With r²SCAN, we obtain for Cs4I2O9 in P63/mmc an E_f of -1.11 eV per atom. With r2SCAN+D3(BJ), we obtain for NbRe2S4Se2 in P3m1 an E_f of -0.57 eV per atom. Calculations on (NH4)2SeBr6 in Fm-3m with r2SCAN+rVV10 yield an E_f of -0.48 eV per atom. With r²SCAN, we obtain for Sr6Pd2N in P2_1/c an E_f of -0.51 eV per atom. Calculations on Ba2PtCuAl4 in Amm2 with PBEsol yield an E_f of -0.52 eV per atom. Calculations on thortveitite-type Y2Si2O7 with HSE06 yield an E_f of -3.38 eV per atom. With r²SCAN, we obtain for ScTaC2 in R-3m an E_f of -0.83 eV per atom. Calculations on Ca6N2Se3 in R-3c with r²SCAN yield an E_f of -1.74 eV per atom. With PET-OMat-S (machine-learned potential), we obtain for In12SeS3 in R-3m an E_f of -0.20 eV per atom. With PBEsol, we obtain for Al5GaPAs2Sb3 in Cm an E_f of -0.24 eV per atom. Calculations on ordered TiGe0.5Si1.5 in P4/mmm with PBEsol yield an E_f of -0.43 eV per atom. With r²SCAN, we obtain for Na2CuO2 in Cmc2_1 an E_f of -1.25 eV per atom. With r2SCAN+rVV10, we obtain for K2AgU2Se6 in C2/m an E_f of -1.30 eV per atom. Calculations on CoAu3Sn4 in P-3m1 with PBEsol yield an E_f of -0.19 eV per atom. Calculations on Cs2PdI2Br2 in Pmm2 with r2SCAN+rVV10 yield an E_f of -1.24 eV per atom. With r²SCAN, we obtain for anorthite (CaAl2Si2O8) in P-1 an E_f of -3.24 eV per atom. Measurements on it find a formation enthalpy of -4228.7 kJ/mol (anorthite, 298 K, from the elements, adjusted for consistency with phase equilibria). With r²SCAN, we obtain for Y2FeZn in P4/mmm an E_f of -0.07 eV per atom. With r²SCAN, we obtain for Ta2B in I4/mcm an E_f of -0.59 eV per atom. Calculations on Hf4IrAs in P4/mcc with r²SCAN yield an E_f of -0.79 eV per atom. With r2SCAN+rVV10, we obtain for LiZr3Te6 in P-31m an E_f of -1.10 eV per atom. Calculations on La4SbAsSe2 in P2/m with r2SCAN+rVV10 yield an E_f of -1.99 eV per atom. Calculations on AuCuHgSnTe4 in I-4 with r²SCAN yield an E_f of -0.16 eV per atom. With r²SCAN, we obtain for MnPd14Zn in Amm2 an E_f of -0.16 eV per atom. Calculations on In3GaSbAs3 in Amm2 with LDA yield an E_f of -0.19 eV per atom. Calculations on V7Fe in I4/mmm with HSE06 yield an E_f of 0.04 eV per atom. Calculations on Pb2MgSnS4 in R-3m with LDA yield an E_f of -0.77 eV per atom. With LDA, we obtain for Sc3SnO in Pm-3m an E_f of -1.79 eV per atom. Calculations on SrMgAl2 in R3m with optB86b-vdW (remark: doubtful: it includes the strain energy of another functional's geometry) yield an E_f of -0.10 eV per atom. With r2SCAN+rVV10, we obtain for MgSnBr4 in P2/m an E_f of -1.22 eV per atom. Calculations on GeO2 in P-31m with r2SCAN+U yield an E_f of -1.79 eV per atom. As measured, GeO2 (quartz type, P3121) has a formation enthalpy of -1.904 eV/atom. Calculations on Cs2ZnTe2 in Pccm with r2SCAN+rVV10 yield an E_f of -1.07 eV per atom. Calculations on Sr2BiSnO6 in P2_1/c with r²SCAN yield an E_f of -2.20 eV per atom.